DFT results

1. BiGa3Pd4La2 [No. 115]: r2SCAN resistivity × MFP, worst axis 50.0 ×10⁻¹⁶ Ω m²
2. Rh5Zr2Sc [No. 55]: r2SCAN resistivity × MFP, worst axis 28.5 ×10⁻¹⁶ Ω m²
3. CrNa2Sb2S6 [No. 12]: r2SCAN resistivity × MFP, worst axis 275 ×10⁻¹⁶ Ω m², transport spin polarization -10 %
4. PtMg2Ac [No. 63]: r2SCAN resistivity × MFP, worst axis 42.7 ×10⁻¹⁶ Ω m²
5. PdNi3Sr2Sb4 [No. 115]: r2SCAN resistivity × MFP, worst axis 26.6 ×10⁻¹⁶ Ω m²
6. ScFe4P2 [P42/mnm]: r2SCAN resistivity × MFP, worst axis 19.5 ×10⁻¹⁶ Ω m², transport spin polarization 25 %
7. InY2La [No. 71]: r2SCAN resistivity × MFP, worst axis 22.9 ×10⁻¹⁶ Ω m²
8. ZnAg2Sc8 [No. 12]: r2SCAN resistivity × MFP, worst axis 170 ×10⁻¹⁶ Ω m²
9. Cr2CoRu [Pmmm]: r2SCAN resistivity × MFP, worst axis 9.01 ×10⁻¹⁶ Ω m², transport spin polarization -10 %
10. SnPd6Mn2 [No. 2]: r2SCAN resistivity × MFP, worst axis 19.1 ×10⁻¹⁶ Ω m²
11. AuPd5H4 [No. 12]: r2SCAN resistivity × MFP, worst axis 19.8 ×10⁻¹⁶ Ω m²
12. NiFe2B2 [No. 127]: r2SCAN resistivity × MFP, worst axis 13.9 ×10⁻¹⁶ Ω m², transport spin polarization 56 %